Calculated properties

We ran CHGNet 0.3.0 (machine-learned potential) on Li2TiO3 (C2/c) and found that its unit cell volume (Z = 4) is 214.8 Å³. We ran r²SCAN on Ba1 O8 P2 Zr1 (P-3) and found that its unit cell volume is 175.7 Å³ and its number of atoms in the cell is 12. We ran r2SCAN+rVV10 on O20 Pb2 Sn1 Ti7 (Cmm2) and found that its unit cell volume is 670.8 Å³ and its number of atoms in the cell is 60. When Ti2GeSi3 (P2/c) is calculated with PBEsol, the unit cell volume is 171.1 Å³, the number of atoms in the cell is 12 and the volume per atom is 14.26 Å³. We ran r²SCAN on F5 Li1 Te1 (C2) and found that its unit cell volume (14 atoms) is 207.3 Å³. When Ca3 F40 Ni1 Ti8 (Cm) is calculated with PBE0, the unit cell volume (104 atoms) is 1647 Å³. When Ca1 In2 Ti3 (P4/mmm) is calculated with r²SCAN, the unit cell volume is 128.1 Å³ and the number of formula units Z is 1. When Hg2 S2 Se1 Zn1 (P3m1) is calculated with PET-OMat-S (machine-learned potential), the unit cell volume (Z = 1) is 154.7 Å³. We ran r2SCAN+U on K12Fe24O41 (P2/m) and found that its unit cell volume is 971.0 Å³, its number of formula units Z is 1 and its volume per atom is 12.61 Å³. When CdPbPo2 (P212121) is calculated with r2SCAN+rVV10, the unit cell volume is 563.2 Å³, the number of atoms in the cell is 16 and the volume per atom is 35.20 Å³. We ran r²SCAN on Mo2RuB2 (P4/mnc) and found that its unit cell volume is 219.8 Å³ and its number of atoms in the cell is 20. We ran PBEsol on La4PtO8 (Cmmm) and found that its unit cell volume (26 atoms) is 367.0 Å³ and its volume per atom is 14.11 Å³. We ran r2SCAN+rVV10 on TlInI2 (Amm2) and found that its unit cell volume is 300.1 Å³ and its number of atoms in the cell is 8. When Cd5 Hg1 Te6 (P31m) is calculated with HSE06, the unit cell volume (Z = 1) is 424.5 Å³. When Mo1 P5 Pt3 (Pnma) is calculated with r2SCAN+rVV10, the unit cell volume (Z = 4) is 576.0 Å³. When wurtzite tin carbide (P6_3mc) is calculated with optB88-vdW, the unit cell volume is 67.87 Å³ and the number of formula units Z is 2.